Calculated properties

r2SCAN with spin–orbit coupling predicts that electron transport in palladium selenate [C2/c] (remark: The undoped crystal's own electrons and holes change the coefficient by 10 μV/K or more up to 10¹⁸ per cm³ at 900 K, and the second set's often at heavier doping and lower temperature too. Those values hang on the gap, and on giving electrons and holes the same relaxation time. r2SCAN usually makes a gap too narrow. HSE06 gives these bands a gap of 3.26 eV) has a peak τ-scaled power factor σS²/τ at 300 K of 17 ×10¹⁰ W/(m K² s), a peak τ-scaled power factor σS²/τ at 600 K of 23 ×10¹⁰ W/(m K² s) and a peak τ-scaled power factor σS²/τ at 900 K of 24 ×10¹⁰ W/(m K² s).
r2SCAN+rVV10 gives a vertical BiOCl/In2Se3-tet heterostructure of monolayers an interface binding energy of 11.2 meV/Å², a van der Waals gap of 3.40 Å and an interlayer dipole step of -0.0334 eV.
r2SCAN gives the (31-1) surface plane of Al4W2Si [P2/m] a work function Φ of 4.6 eV.
r2SCAN+rVV10 predicts that Cs4AsF [C2/c] has a shortest Cs–F distance of 2.99 Å and a shortest Cs–As distance of 3.49 Å.
MACE-MPA-0 (machine-learned potential) predicts that V(Si)^0 (8-fold site) in Pd6BaSi4 [P-6m2] (relative to the pure elements, supercell of 33 atoms) has a formation energy of 0.9 eV.
r2SCAN predicts that HfGe [Fm-3m] has a theoretical density of 10.55 g cm⁻³, a mean NN distance of 2.704 Å, a unit-cell parameter a of 5.408 Å and a ⟨d⟩ from the Ge site to its 6 NNs of 2.704 Å.
PBEsol+DMFT at 600 K with a fixed double counting predicts that BiPd2Sr [Pmmn] has a magnetic-ion PDOS normalized to the total DOS at the poorer DMFT gap edge (0 when the gap is absent or determined by a wide band) of 0.00 %.
r2SCAN gives the (001) surface plane of ZnAu2CuMg2Sc2 [P-4m2] (terminated by ScMg over CuAu and, on the other side, terminated by AuZn over ScMg) an average surface energy of 1.43 J/m2 and an average isotropic surface stress (positive = tensile) of 1.3 N/m.